ZnBeSeTe (No. 160) by PET-OMAD-S (machine-learned potential) => incompressibility 60 GPa
Si4BC4S (No. 164) by r2SCAN+rVV10 => magnetization M 0.00 μB per atom
Pt5SiSb2 (321) (No. 140) by r2SCAN (remark: perhaps lowered by a distortion) => surface energy per unit area 0.33 J/m^2
Li3SiF7 (No. 146) by PBE => magnetization M 0.00 μB per atom
yttrium cobalt germanide YCoGe2 (No. 63) by r2SCAN, from the Fermi surface => mean plasma frequency 4.62 eV
aluminum thiophosphate (No. 16) by r2SCAN+rVV10 => crystallographic density Dx 2.04 g/cc, energy relative to competing phases 23 meV/atom, cohesive energy 3.93 eV atom⁻¹
InSb2Te (No. 166) by r2SCAN+rVV10, from the optical spectrum => plasma frequency of the Drude term 8.41 eV
Mg3SbAs (No. 156) by r2SCAN+rVV10 => average volume per atom 23.5 Å³ per atom
sodium yttrium selenide NaYSe2 (No. 166), (0001)-plane biaxial strain: -0.8% by PBE => average volume per atom 25.9 Å³ per atom
GaAs doped to 10^19.1 cm⁻³ with beryllium and grown at 700 °C with the anion chemical potential a fraction 0.6 of the way from the anion-poor to the anion-rich limit by HSE (33% exact exchange) defect energies in mass action => decimal logarithm of the hole number density per cubic centimetre 19.10, thermodynamic supersaturation -0.268 eV
RbN3 (P4/mmm), -1.5% biaxial strain in the (100) plane by PBEsol0 => calculated band gap 5.66 eV
Ba2Ca3Gd2Te8 (P2) by r2SCAN+rVV10 => average volume per atom 36.1 Å³ per atom